Simulation summary

GW (G0W0 from PBEsol) predicts that alpha-LiAlO2 (R-3m) has a calculated band gap of 9.29 eV. hybrid DFT (HSE06) predicts that orthorhombic Li3CaF5 (Cmcm) has a calculated least direct gap of 9.45 eV. DFT (r2SCAN) predicts that cubic Li2MnIn (Fm-3m) has a largest atomic moment of 4.30 μB, a magnetisation of 0.73 T, a size of the spin polarisation at Fermi level of 38 % and a lead of parallel spins over the best other order of 50 meV per magnetic atom. PBE+D3 predicts that B2 LiHg has a density of states within about 0.2 eV of the Fermi level of 0.297 states/eV per atom and a mean Fermi velocity of 11.88 10⁵ m/s. DFT (r2SCAN) predicts that cubic ScPdB (F-43m) has a largest atomic moment of 0.11 μB, a magnetisation of 0.10 T, a size of the spin polarisation at Fermi level of 28 % and a lead of parallel spins over the best other order of 1 meV per magnetic atom. a learned potential, quasi-harmonic to first order, on a structure that the potential relaxed and DFT didn't gives MgMoZn8 (P-3m1) a mean linear thermal expansion at 300 K by a learned potential of 18.4 10⁻⁶/K, a mean Grüneisen parameter at 300 K by a learned potential of 1.93, a thermal pressure coefficient at 300 K by a learned potential of 5.10 MPa/K, a thermal expansion along a at 300 K by a learned potential of 17.3 10⁻⁶/K, a thermal expansion along b at 300 K by a learned potential of 17.3 10⁻⁶/K and a thermal expansion along c at 300 K by a learned potential of 20.5 10⁻⁶/K. r2SCAN+rVV10 gives rhombohedral CsGeCl3 (R3m) a lowest optical vibration at Γ of 48 cm⁻¹, a highest vibration at Γ, with the longitudinal shift of 293 cm⁻¹ and a mean frequency of the polar vibrations of 71 cm⁻¹. hybrid DFT (HSE06) gives monoclinic RbSn (C2/c) a calculated band gap of 1.21 eV. DFT-LDA predicts that cubic YCu (Pm-3m) has a volume of 19.2 Å³/atom. DFT (PBEsol) predicts that tetragonal ordered In0.25Ga0.25Al0.5N (P-42m) (+0.5% (001) biaxial strain) has a lowest optical phonon at the zone centre (negative if imaginary) of 152.1 cm⁻¹ and a mean electronic relative permittivity of 5.733. DFT-LDA predicts that KBiS2 (R-3m) (remark: doubtful) has a hole mass (harmonic mean over directions) of 1.615 m_e. r2SCAN+rVV10 predicts that tetragonal TlY5Se8 (I-4) has a volume of 24.2 Å³/atom. DFT (r2SCAN) gives orthorhombic Ni3SnP2 (Cmc21) a formation energy of -0.40 eV/atom. DFT (PBEsol) gives cubic Tl3TaO4 (I-43m) a mean electronic relative permittivity of 5.814, a long-wavelength refractive index (mean over directions) of 2.411 and a birefringence (extraordinary less ordinary index) of 0.000. DFT (r2SCAN) predicts that triclinic Ni7CuP16 (P-1) has a volume of 14.8 Å³/atom. DFT (PBEsol) gives ScInN2 (P4/mmm) a lattice constant a of 3.220 Å, a lattice constant c of 4.607 Å, a density of 6.529 g/cm³, a mean distance to the nearest neighbour of 2.277 Å, a shortest distance from N to its first shell of neighbours of 2.277 Å and a longest distance from N to its first shell of neighbours of 2.303 Å. DFT (PBEsol) gives tetragonal B2NP (P-4m2) (uniaxial [001] strain of -0.5%) a calculated smallest direct gap of 0.274 eV. r2SCAN with independent particles and r2SCAN's gap, at long wavelengths predicts that tetragonal CsAuCl3 perovskite (I4/mmm) (gap: own, wavelength: 589, thickness: 30) has a long-wave refractive index by independent particles of 2.85 and a long-wave birefringence by independent particles of 1.312. DFT (r2SCAN) gives rhombohedral Ni2ZrSnS6 (R3) a volume of 19.0 Å³/atom. r2SCAN+rVV10 predicts that orthorhombic KGe7As8P3 (Pmc21) has a lowest optical vibration at Γ of 40 cm⁻¹ and a highest vibration at Γ, with the longitudinal shift of 377 cm⁻¹. DFT (PBEsol) predicts that rhombohedral ordered In0.5Al0.5N (R3m) (+3% (0001) biaxial strain) has a hole mass (harmonic mean over directions) of 0.308 m_e, a shear modulus (Hill average) of 73.02 GPa, a Young's modulus (Hill average) of 185.5 GPa, an elastic constant C11 of 240.1 GPa and an elastic constant C12 of 74.76 GPa. DFT (PBE) predicts that the (10-10) facet of 2H-AlN (13.5 Å thick film) has a surface ionization energy of 5.61 eV. As measured, AlN (P63mc) has a surface ionisation energy of 9.5 eV (air-exposed epitaxial film, unchanged after sputter and anneal, synchrotron ARUPS). PBE0 gives Rb2HgBeF6 (Fm-3m) a calculated least direct gap of 5.38 eV, a density of 5.85 g/cm³ and an energy above competing phases of 178 meV/atom. DFT (r2SCAN) gives Sr2CoTiO6 (P4/mbm) a density of 5.52 g/cm³ and a cohesive energy of 5.69 eV/atom.